tetragonal Ag9In2Bi (P4/mmm)
functional: DFT-r2SCAN
ε″ (interband, 3 eV): 6.8
ε″ (interband, 5 eV): 4.1

tetragonal YZrFe4Si4 (P4/mmm)
functional: DFT-r2SCAN
ε″ (interband, 3 eV): 11
ε″ (interband, 5 eV): 9.2

orthorhombic CaRhAs2 (Cmcm)
functional: DFT-r2SCAN
ε″ (interband, 3 eV): 7.8
ε″ (interband, 5 eV): 7.6

hexagonal Nb6FeGa2 (P-62m)
functional: DFT-r2SCAN
ε″ (interband, 3 eV): 19
ε″ (interband, 5 eV): 13

Sc4InSnN2 (P-6m2)
functional: DFT-r2SCAN
ε″ (interband, 3 eV): 11
ε″ (interband, 5 eV): 8.1

hexagonal Y3NiPt2Zn3 (P-62m)
functional: DFT-r2SCAN
ε″ (interband, 0.5 eV): 103
ε″ (interband, 0.75 eV): 60
ε″ (interband, 1 eV): 31
ε″ (interband, 1.25 eV): 26
ε″ (interband, 1.5 eV): 22
ε″ (interband, 2 eV): 14

Mg5TiIr6 (Immm)
functional: DFT-r2SCAN
ε″ (interband, 3 eV): 14
ε″ (interband, 5 eV): 7.0

tetragonal Sc4HfIr5 (P4/mmm)
functional: DFT-r2SCAN
ε″ (interband, 3 eV): 9.0
ε″ (interband, 5 eV): 18

monoclinic Cs3PtP2 (C2/c)
functional: r2SCAN+rVV10
ε″ (interband, 3 eV): 3.4
ε″ (interband, 5 eV): 3.7

TbIr2B2 (Fddd)
functional: DFT-r2SCAN
ε″ (interband, 3 eV): 13
ε″ (interband, 5 eV): 8.2

tetragonal CaSnSb2 (I4/mcm)
functional: r2SCAN+rVV10
ε″ (interband, 3 eV): 25
ε″ (interband, 5 eV): 7.2

rock-salt yttrium antimonide
functional: r2SCAN+rVV10
ε″ (interband, 3 eV): 11
ε″ (interband, 5 eV): 12

tetragonal La2CuGa (P4/mmm)
functional: DFT-r2SCAN
ε″ (interband, 0.5 eV): 43
ε″ (interband, 0.75 eV): 29
ε″ (interband, 1 eV): 41
ε″ (interband, 1.25 eV): 40
ε″ (interband, 1.5 eV): 29
ε″ (interband, 2 eV): 22

Sc3Ni8Ga4 (Fm-3m)
functional: DFT-r2SCAN
ε″ (interband, 3 eV): 12
ε″ (interband, 5 eV): 7.0

rhombohedral AcURu2 (R-3m)
functional: DFT-r2SCAN
ε″ (interband, 3 eV): 20
ε″ (interband, 5 eV): 12

orthorhombic Ca2RuIrGe2 (Ibam)
functional: DFT-r2SCAN
ε″ (interband, 3 eV): 12
ε″ (interband, 5 eV): 7.3

tetragonal Pd6GaGe (P4/mmm)
functional: DFT-r2SCAN
ε″ (interband, 3 eV): 16
ε″ (interband, 5 eV): 5.2

orthorhombic Ba3Sr3Ag4 (Amm2)
functional: DFT-r2SCAN
ε″ (interband, 0.5 eV): 63
ε″ (interband, 0.75 eV): 47
ε″ (interband, 1 eV): 36
ε″ (interband, 1.25 eV): 22
ε″ (interband, 1.5 eV): 15
ε″ (interband, 2 eV): 8.0

tetragonal LaNiAgGe2 (I-4m2)
functional: DFT-r2SCAN
ε″ (interband, 0.5 eV): 25
ε″ (interband, 0.75 eV): 27
ε″ (interband, 1 eV): 17
ε″ (interband, 1.25 eV): 12
ε″ (interband, 1.5 eV): 13
ε″ (interband, 2 eV): 14

orthorhombic La3NiZn3 (Imm2)
functional: DFT-r2SCAN
ε″ (interband, 0.5 eV): 92
ε″ (interband, 0.75 eV): 60
ε″ (interband, 1 eV): 46
ε″ (interband, 1.25 eV): 35
ε″ (interband, 1.5 eV): 25
ε″ (interband, 2 eV): 17

Ag2AuZn4 (Cmmm)
functional: DFT-r2SCAN
ε″ (interband, 3 eV): 8.0
ε″ (interband, 5 eV): 4.0

trigonal Ta3V8Mo (P3m1)
functional: DFT-r2SCAN
ε″ (interband, 0.5 eV): 60
ε″ (interband, 0.75 eV): 50
ε″ (interband, 1 eV): 49
ε″ (interband, 1.25 eV): 45
ε″ (interband, 1.5 eV): 43
ε″ (interband, 2 eV): 38

rhombohedral Ag4Ga3 (R-3)
functional: DFT-r2SCAN
ε″ (interband, 0.5 eV): 141
ε″ (interband, 0.75 eV): 88
ε″ (interband, 1 eV): 69
ε″ (interband, 1.25 eV): 53
ε″ (interband, 1.5 eV): 38
ε″ (interband, 2 eV): 20

tetragonal CmSiO4 (I41/amd)
functional: DFT-r2SCAN
ε″ (interband, 0.5 eV): 15
ε″ (interband, 0.75 eV): 10
ε″ (interband, 1 eV): 7.8
ε″ (interband, 1.25 eV): 3.2
ε″ (interband, 1.5 eV): 3.2
ε″ (interband, 2 eV): 1.9

orthorhombic WRh2Pt (Amm2)
functional: DFT-r2SCAN
ε″ (interband, 3 eV): 38
ε″ (interband, 5 eV): 10

monoclinic Au4In (P21/c)
functional: DFT-r2SCAN
ε″ (interband, 0.5 eV): 81
ε″ (interband, 0.75 eV): 52
ε″ (interband, 1 eV): 43
ε″ (interband, 1.25 eV): 34
ε″ (interband, 1.5 eV): 24
ε″ (interband, 2 eV): 15

VMo3P2 (Immm)
functional: DFT-r2SCAN
ε″ (interband, 3 eV): 22
ε″ (interband, 5 eV): 12

Ba2IrCu (Amm2)
functional: DFT-r2SCAN
ε″ (interband, 3 eV): 9.3
ε″ (interband, 5 eV): 5.1

Ta2NiRh2 (Cmc21)
functional: DFT-r2SCAN
ε″ (interband, 0.5 eV): 71
ε″ (interband, 0.75 eV): 52
ε″ (interband, 1 eV): 26
ε″ (interband, 1.25 eV): 18
ε″ (interband, 1.5 eV): 18
ε″ (interband, 2 eV): 18

tetragonal SrAu2InAl (I-4m2)
functional: DFT-r2SCAN
ε″ (interband, 3 eV): 7.6
ε″ (interband, 5 eV): 4.9

tetragonal BaRhSn (P4/nmm)
functional: DFT-r2SCAN
ε″ (interband, 3 eV): 7.9
ε″ (interband, 5 eV): 4.7

orthorhombic Y3Sn4 (Cmcm)
functional: DFT-r2SCAN
ε″ (interband, 3 eV): 16
ε″ (interband, 5 eV): 8.6